Calculated properties

formula	space group	system	method	remark	result
Ag2SiSe3	P21/c	holes	HSE06 with spin–orbit coupling	-	highest power factor normalised by the relaxation time at 300 K 10 ×10¹⁰ W/(m K² s); highest power factor normalised by the relaxation time at 600 K 16 ×10¹⁰ W/(m K² s); highest power factor normalised by the relaxation time at 900 K 18 ×10¹⁰ W/(m K² s)
monoclinic Y₃Cu₄Au₂	C2/m, #12	-	r²SCAN	-	D(EF) 0.54 per eV per atom
cubic Ca₃MgO₄	Pm3̄m, #221	-	r²SCAN	-	mass density 3.37 g/cm^3; energy relative to the most stable decomposition products 113 meV per atom; atomization energy per atom 5.46 eV/atom
C11b Cr₂Al	-	+2% strain along [100], no Poisson relaxation	HSE06	-	computed energy band gap 0.00 eV
monoclinic ZrSnTe₄	P2/m, #10	-	HSE06+D3(BJ)	-	minimum optical phonon frequency ω_min at the Γ point (imaginary modes negative) 29.40 cm^-1
RaGeN2	Cmce	-	r²SCAN	-	energy above the convex hull 0.0 meV per atom; atomization energy per atom 4.32 eV/atom; mass density 7.76 g/cm^3; formation energy per atom including spin-orbit coupling -0.593 eV/atom
tetragonal LaYAu	P4/nmm, #129	-	r²SCAN	-	D(EF) 0.91 per eV per atom
monoclinic Ti₂V₃Al₂	C2/m, #12	-	r²SCAN	-	ρλ along the worst axis 44.7 ×10⁻¹⁶ Ω m²
MnF3	C2/c	(10-1) surface, ending in F over MnF	r²SCAN+U	-	scalar surface stress ½ Tr f (positive if tensile) 0.4 N/m
Ba2Mg2P3	C2/m	-	r²SCAN with spin–orbit coupling	The undoped crystal's own electrons and holes change the coefficient by 10 μV/K or more up to 10¹⁸ per cm³ at 600 K and up to 10¹⁹ at 900 K, and the second set's often at heavier doping and lower temperature too. Those values, of which some even have their sign reversed, hang on the gap, and on giving electrons and holes the same relaxation time. r2SCAN usually makes a gap too narrow. HSE06 gives these bands a gap of 0.94 eV	intrinsic thermopower along the most conductive direction at 300 K -217 μV K⁻¹; intrinsic thermopower along the most conductive direction at 600 K -162 μV K⁻¹; intrinsic thermopower along the most conductive direction at 900 K -135 μV K⁻¹; 900 K undoped thermopower along the axis of second-highest σ -48 μV K⁻¹
La6RhZn	I4/mmm	-	r²SCAN	-	per-atom electron population of the occupied La(5d) states 2.3; band center ε_5d − EF of occupied La states -1.21 eV; per-atom electron population of the occupied La(4f) states 0.1; band center ε_4f − EF of occupied La states -0.95 eV; per-atom electron population of the occupied Rh(4d) states 8.3; band center ε_4d − EF of occupied Rh states -2.21 eV
tetragonal Hf₂NbAl	P4/mmm, #123	-	r²SCAN	-	density of states at the Fermi level with spin-orbit coupling 0.88 per eV per atom; SOC-corrected cohesive energy 5.71 eV/atom
orthorhombic Ba₃Ca₄Ag₄	Immm, #71	-	r²SCAN	metallic, and in good metals electrons carry most of the heat	B/G ratio 2.87; longitudinal wave speed cL 2.81 km/s; S-wave velocity VS 1.37 km/s; average sound velocity 1.54 km/s; characteristic Debye temperature Θ 140 K; minimum lattice contribution to the thermal conductivity 0.29 W/m·K
rhombohedral GaV(BO₃)₂	R3̄, #148	-	HSE06	-	computed Eg (direct) 3.60 eV; computed energy gap including spin-orbit interaction 3.54 eV
hexagonal SrRu₂O₆	P6₃/mcm, #193	-	SCAN	-	enthalpy of formation -1.64 eV/atom
orthorhombic AlB₂P₂As	Imm2, #44	(100) plane strained biaxially by -0.5%	HSE06	-	average volume per atom 14.8 Å³/atom